Computed values

tetragonal SnO₂ (100) covered by SnSe (010) (Cmcm), lattice match 2 by r2SCAN+rVV10 => ideal work of separation (W_sep) 0.385 J/m², closest atomic contact across the interface 2.52 Å, interface dipole potential step ΔV -1.32 eV
Au (001)/Al₂O₃ (112̄0) (corundum structure) stack by r2SCAN+rVV10 (remark: this method failed a lab check: a work of adhesion's change between two substrates) => separation work 0.80 J/m², interfacial work of adhesion (bounded above by 2γ of the metal) 0.80 J/m², θc 115 deg; vs experiment: Au on Al2O3: work of adhesion = 0.53 J/m² (polycrystal, solid metal, sintered at 1000 C in air)
C2/c Ta2O5(100) on Pca21 HfO2(210) by r2SCAN+rVV10 => ideal work of separation (W_sep) 2.05 J/m², closest atomic contact across the interface 2.01 Å, interface dipole potential step ΔV 0.643 eV
cubic SrTiO₃ (100) covered by trigonal La₂O₂S (011̄1) by r2SCAN+rVV10 => ideal work of separation (W_sep) 1.51 J/m², closest atomic contact across the interface 1.96 Å, interface dipole potential step ΔV -0.749 eV
rhombohedral Al₂O₃ (0001) covered by β-YSF (0001) by r2SCAN+rVV10 => ideal work of separation (W_sep) 1.67 J/m², closest atomic contact across the interface 1.73 Å, interface dipole potential step ΔV 1.28 eV
fcc Cu (100) covered by orthorhombic HfSi₂ (001), lattice match 4 by r2SCAN+rVV10 => ideal work of separation (W_sep) 2.98 J/m², closest atomic contact across the interface 2.23 Å, contact potential difference -0.211 eV
Fm-3m HfN(100) on Fddd TiSi2(111) by r2SCAN+rVV10 => ideal work of separation (W_sep) 2.00 J/m², closest atomic contact across the interface 2.03 Å, contact potential difference -2.41 eV
Pm-3m YMg(100) on R-3 BiI3(0001) by r2SCAN+rVV10 (remark: this method failed a lab check: work of separation) => ideal work of separation (W_sep) 0.71 J/m²
Ia-3 Gd2O3(110) on Fm-3m MgO(100) by r2SCAN+rVV10 => ideal work of separation (W_sep) 0.94 J/m², closest atomic contact across the interface 2.11 Å, interface dipole potential step ΔV -0.50 eV
Co (0001)/ZrO₂ (110) (polar orthorhombic hafnia structure) stack by r2SCAN+rVV10 (remark: this method failed a lab check: a work of adhesion's change between two substrates) => separation work 1.68 J/m², interfacial work of adhesion (bounded above by 2γ of the metal) 1.68 J/m², θc 110 deg; vs experiment: Co on ZrO2: work of adhesion = 1.26 J/m² (liquid metal, in Ar + H2, sessile drop contact angle)
cubic PbTe (100) covered by cubic TiC (100) by r2SCAN+rVV10 (remark: this method failed a lab check: work of separation) => ideal work of separation (W_sep) 0.70 J/m²
tetragonal Ga₂Te₅ (121) covered by cubic PbS (100) by r2SCAN+rVV10 => ideal work of separation (W_sep) 0.44 J/m², closest atomic contact across the interface 2.33 Å, interface dipole potential step ΔV -0.60 eV
Ia-3 Sc2O3(100) on Pmc21 AlGaN2(010) [wurtzite (10-10)] by r2SCAN+rVV10 => ideal work of separation (W_sep) 1.11 J/m², closest atomic contact across the interface 1.80 Å, interface dipole potential step ΔV -0.10 eV
Cr (110)/B-ended ScB₂ (112̄1) (aluminium diboride structure) stack by r2SCAN+rVV10 => separation work 4.52 J/m², interfacial work of adhesion (bounded above by 2γ of the metal) 4.52 J/m², θc 64 deg, equilibrium interfacial distance d0 1.55 Å
RuAl (110)/RuO₂ (101) (rutile structure) stack by r2SCAN+rVV10 (remark: this method failed its lab check) => separation work 3.57 J/m², interfacial work of adhesion (bounded above by 2γ of the metal) 3.57 J/m², θc 71 deg
orthorhombic Ag₂GeS₃ (010) covered by hexagonal WSe₂ (0001) by r2SCAN+rVV10 => ideal work of separation (W_sep) 0.308 J/m², closest atomic contact across the interface 3.27 Å, interface dipole potential step ΔV -0.159 eV